First-principles data

| crystal | symmetry | system | method | remark | result |
|---|---|---|---|---|---|
| HfFe4Zn8 | I4/mmm | - | DFT (r2SCAN) | - | size of the spin moment per iron atom with spin-orbit interaction included 2.65 μB |
| Cu₃Pt₃Ti₂ | R32, no. 155 | - | DFT (r2SCAN) | - | bare Drude plasma energy 3.09 eV; minimum unscreened ħω_p over polarizations 2.58 eV; position of the lowest plasmon resonance 11.24 eV; absorptance averaged over the solar spectrum in the opaque limit 47 %; visible transmittance T_vis at a film thickness of 10 nm 19 %; bandwidth of hyperbolic dispersion 0.00 eV |
| Bi₄CoFe₃O₂₄As₄ | P1̄, no. 2 | - | r2SCAN+U | - | O 2p orbital occupancy per atom 5.0; centroid of the occupied O 2p PDOS (EF = 0) -3.23 eV |
| NiK₂P₂ | Cmcm, no. 63 | - | DFT (r2SCAN) | - | magnetization M 0.00 μ_B/atom |
| InScY₂N | P4/mmm, no. 123 | - | DFT (r2SCAN) | - | elastic stiffness constant C11 197 GPa; elastic stiffness constant C12 35.7 GPa; elastic stiffness constant C13 56.5 GPa; elastic stiffness constant C33 184 GPa; elastic stiffness constant C44 80.7 GPa; elastic stiffness constant C66 62.0 GPa |
| Ga–Ge–Se glass (19 at.% Ga, 28 at.% Ge and 53 at.% Se) | - | - | r2SCAN+rVV10 | a learned potential made the glass | ε∞ 9.38; static dielectric constant ε0 18.4 |
| scheelite-type calcium tungsten oxide | - | - | WC | - | calculated widest DOS gap near the Fermi level EF 4.072 eV; calculated gap between the highest occupied and lowest unoccupied levels 4.072 eV |
| Nb₇C₂N₅ | Immm, no. 71 | (010)-plane biaxial strain: +2%, cell clamped out of plane | PET-OMAD-S (machine-learned potential) | - | energy relative to the unstrained structure 17.48 meV/atom; mean in-plane stress σ∥ (positive = tensile) 12.18 GPa |